With r²SCAN+rVV10 shifted to the HSE06 gap, we obtain for monoclinic MgAgKS2 [P2/c] a refractive index (589 nm, nearly ⊥ bc plane) of 2.15, a n (λ = 589 nm, E at 4° to c) of 2.21 and a refractive index n along [010] at λ = 589 nm of 2.22.
Calculations on rhombohedral NbInF6 [R-3m] with r²SCAN shifted to the HSE06 gap yield an index of refraction at 589 nm for light polarized perpendicular to the c-axis of 1.73 and a c-axis refractive index at 589 nm of 1.77.
Calculations on monoclinic AuCs4HF2 [P2/m] with r²SCAN+rVV10 shifted to the HSE06 gap yield a n (λ = 589 nm, E at 28° to c) of 1.84, an index of refraction at 589 nm along a principal axis tilted 46° from a of 1.84 and a refractive index n along [010] at λ = 589 nm of 1.85.
Calculations on orthorhombic cesium tetrafluoroantimonate [Pbam] with r²SCAN shifted to the HSE06 gap yield a refractive index for 589 nm light polarised parallel to the a-axis of 1.62, a refractive index n along [010] at λ = 589 nm of 1.62 and a c-axis refractive index at 589 nm of 1.67.
With r²SCAN shifted to the HSE06 gap, we obtain for Ga2O3 [R3m] an index of refraction at 589 nm for light polarized perpendicular to the c-axis of 1.96 and a c-axis refractive index at 589 nm of 1.91. When Ga2O3 (C2/m) is measured, the refractive index is 1.93 and the refractive index is 1.88 (single crystal, at 980 nm, higher of two values).
Calculations on monoclinic Ti17O24N6 [C2] with r²SCAN+U shifted to the HSE06 gap yield an index of refraction at 589 nm along a principal axis tilted 13° from a of 2.05, a n (λ = 589 nm, E at 34° to c) of 2.26 and a refractive index n along [010] at λ = 589 nm of 2.38.
With r²SCAN shifted to the HSE06 gap, we obtain for orthorhombic dipotassium barium hexanitrocuprate(II) [Fmmm] a refractive index for 589 nm light polarised parallel to the a-axis of 1.73, a refractive index n along [010] at λ = 589 nm of 1.73 and a c-axis refractive index at 589 nm of 1.64.
Calculations on tetragonal VMn2O6 [P4_2/mnm] with r²SCAN+U shifted to the HSE06 gap yield an index of refraction at 589 nm for light polarized perpendicular to the c-axis of 2.47 and a c-axis refractive index at 589 nm of 3.37.
Calculations on triclinic C10H16Br2N2Ni [P-1] with r²SCAN+rVV10 shifted to the HSE06 gap yield an index of refraction at 589 nm along a principal axis tilted 30° from a of 1.68, a refractive index at 589 nm in a direction 34° from the b axis of 1.75 and a n (λ = 589 nm, E at 27° to c) of 1.79.
With r²SCAN+U shifted to the HSE06 gap, we obtain for triclinic FeCu2SbO6 [P1] a refractive index at 589 nm in a direction 48° from the b axis of 2.28, a n (λ = 589 nm, E at 49° to c) of 2.35 and an index of refraction at 589 nm along a principal axis tilted 26° from a of 2.46.
Calculations on orthorhombic SnCd2K4Ge [Amm2] with r²SCAN shifted to the HSE06 gap yield a refractive index for 589 nm light polarised parallel to the a-axis of 3.99, a refractive index n along [010] at λ = 589 nm of 2.47 and a c-axis refractive index at 589 nm of 4.41.
Calculations on pseudowollastonite-type strontium metagermanate [C2/c] with r²SCAN shifted to the HSE06 gap yield a refractive index n along [010] at λ = 589 nm of 1.67, a refractive index for 589 nm light polarised parallel to the a-axis of 1.67 and a n(589 nm, E ⊥ ab) of 1.75.